Calculated properties

formula; space group; system; theory; remark; result
Sc2RhAu; P4/mmm, no. 123; -; r2SCAN meta-GGA; -; "CIE L* 69; colour parameter a* 5; b* value 13; C* 14"
WMoSe3Te; P3m1, no. 156; -; HSE06+D3(BJ); -; calculated minimum direct band gap 1.353 eV
Y2Ge2Bi; P4/mbm, no. 127; -; r2SCAN meta-GGA; -; "wavelength of the reflectance dip 440 nm; reflectivity at the dip wavelength 46 %"
Ca4Cu3Ag; Pmm2, no. 25; -; r2SCAN meta-GGA; -; "CIE L* 86; colour parameter a* -5; b* value 9; C* 10"
NbNi12Al3; P4/mmm; -; r2SCAN meta-GGA; -; "main component V_zz of the EFG tensor at Nb 1.36 ×10²¹ V/m²; (V_xx − V_yy)/V_zz at the Nb site 0.00; magnitude of the Nb quadrupole coupling constant 10.5 MHz; highest nuclear quadrupole resonance frequency of niobium 1.75 MHz"
AlGa3PAs2Sb; P1, no. 1; -; r2SCAN meta-GGA; -; "hole effective mass (harmonic mean over directions) 0.172 m₀; maximum zone-centre vibrational frequency of the computational cell 398.4 cm^-1; Ga4PAs2Sb–Al4PAs2Sb mixing energy (I-4 endmembers as reference) 2.891 meV per atom"
YIrO3; R-3, no. 148; -; HSE06 hybrid DFT; -; "calculated smallest valence-to-conduction band separation at the same k-point 3.49 eV; ρ_calc 8.74 g/cm³"
Sr2Cu2ZrS5; C2/m, no. 12; -; HSE06 hybrid DFT; -; "calculated smallest valence-to-conduction band separation at the same k-point 1.14 eV; calculated E_gap with SO coupling 0.91 eV"
InGaZnO4 (IGZO); P2/m, no. 10; Li-for-Zn substitution adjacent to a Ga vacancy defect, compositionally ordered alloy; r2SCAN meta-GGA; "the host may rearrange around Li_Zn–v_Ga(+1); Li_Zn–v_Ga(0) can rearrange into a lower defect; Li_Zn–v_Ga can rearrange into a lower defect"; charge-state transition level (+1/0) referenced to the VBM 0.27 eV
Ca2Pt8P; Amm2; -; r2SCAN meta-GGA; -; "abs. cross section per particle volume (small sphere in water, 400–700 nm) 16 μm²/μm³; abs. cross section per particle volume (small sphere in water, 700–1350 nm) 4.1 μm²/μm³"
Cr3Si-type Nb3Pt; -; (110) surface plane; r2SCAN meta-GGA; -; E_surf 2.73 J m⁻²
IrRhAl4; C2/m, no. 12; -; r2SCAN meta-GGA; -; shortest interatomic distance 2.606 Å